Simulation summary

When a hafnium-on-actinium substitution in Cs$_2$Ac$_2$ZrSe$_6$ [C2/m] (defect formation energy minimized over growth conditions) is calculated with r2SCAN+rVV10 with HSE06 band edges (remark: further charges may be stable), the formation energy with Fermi level at valence band top (charge +2) is -1.59 eV, the formation energy with Fermi level at valence band top (charge +1) is -1.60 eV and the formation energy with Fermi level at valence band top (charge 0) is 0.72 eV.
We ran DFT (r2SCAN) on Rb3NpF8 [I4/mmm] and found that its site moments (Np) is 1.79 μB.
When LuIr2 [Fd-3m] is calculated with DFT (r2SCAN), the plasma energy is 2.7 eV, the root mean square Fermi speed is 0.29 ×10⁶ m/s, the states of both spins at Fermi level is 0.59 per eV per atom, the electron phonon coupling lambda is 0.43, the transport electron phonon coupling is 0.51 and the phonon energy below which half of the transport coupling lies is 11 meV.
We ran DFT (r2SCAN) on Zr4PdAu [Cmmm] and found that its plasma frequency is 3.68 eV, its rms Fermi velocity is 4.41 ×10⁵ m/s, its resistivity times mean free path is 19.5 ×10⁻¹⁶ Ω m², its lowest plasma frequency is 3.42 eV, its highest plasma frequency is 3.81 eV and its resistivity times mean free path along best axis is 18.0 ×10⁻¹⁶ Ω m².
When C$_{14}$H$_{11}$NO$_2$ [P-1] is calculated with r2SCAN+rVV10, the mean Bader charge (C) is 0.20 e, the mean Bader charge (H) is 0.07 e, the mean Bader charge (O) is -1.17 e and the mean Bader charge (N) is -1.28 e.
We ran r2SCAN, at 300 K with vibrations on Sc$_2$Cu$_{17}$ [P6$_3$/mmc] and found that its volume at 300 K with vibrations by r2SCAN is 13.07 Å³ per atom.
When WAl$_4$ [Im-3m] is calculated with a learned potential, on a structure that the potential relaxed and DFT didn't, the volume by a learned potential, on a structure that it relaxed and DFT didn't is 20.32 Å³ per atom, the formation energy by a learned potential, on a structure that it relaxed and DFT didn't is 0.031 eV per atom and the energy above rivals by a learned potential, on a structure that it relaxed and DFT didn't is 200 meV per atom.
When Cu on Ag's site in AgCuAl2Se4 [I-42m] (in the growth that favours it most) is calculated with r2SCAN with HSE06 band edges, the formation energy with Fermi level in mid gap is -0.10 eV.
When the (011) surface plane of Ba$_3$As$_{14}$ [P2$_1$/c] (terminated by As over a half layer of As, Ba, As, As and 2 As) is calculated with r2SCAN+rVV10, the filled surface states above valence top is 0.21 eV and the tensile surface stress averaged over directions is 0.3 N/m.
When MgCd$_2$Zn$_5$O$_8$ [P3m1] is calculated with DFT (r2SCAN), the lowest optical phonon at the zone centre (negative if imaginary) is 26.23 cm⁻¹, the mean lattice thermal conductivity at 300 K is 12.07 W/(m K), the lattice thermal conductivity across the c axis at 300 K is 15.62 W/(m K), the lattice thermal conductivity along the c axis at 300 K is 4.973 W/(m K) and the mean lattice thermal conductivity at 300 K with a single isotope of each element is 12.84 W/(m K).
When GeSb$_4$S$_7$ [P-3m1] is calculated with GW (G0W0 from r2SCAN), the theoretical least direct gap is 0.84 eV, the quasiparticle weight at valence top is 0.75, the quasiparticle weight at conduction bottom is 0.77, the theoretical band gap with spin-orbit coupling is 0.76 eV and the theoretical least direct gap with spin-orbit coupling is 0.76 eV.
When AcNpTiO$_6$ [P312] is calculated with DFT (r2SCAN), the effective density of valence states at 300 K is 3.1e+20 per cm³, the distance to the next valence band of its spin is 0.48 eV and the distance to the valence top of the other spin is 1.89 eV.
We ran r2SCAN+D3(BJ)-ATM on a sheet of InSbS2Se [P21/m] (1 layer) and found that its cleavage energy is 0.40 J/m².
When amorphous Sb24S76 is calculated with r2SCAN+rVV10, the density is 3.307 g/cm³ and the mean bond length is 2.358 Å.
We ran r2SCAN+rVV10 with HSE06 band edges on ferroelectric orthorhombic HfO$_2$(210) covered by fcc Au(111) (remark: this method failed a lab check: a barrier's change between two metals on one substrate) and found that its electron barrier is 3.24 eV and its hole barrier is 2.81 eV. In experiments on Au on HfO2, the Schottky barrier for electrons is 3.7 eV (film, internal photoemission).
We ran DFT-PBEsol on Na$_2$SrBr$_4$ [C2/m] (remark: doubtful) and found that its hole mass (harmonic mean over directions) is 2.643 m_e.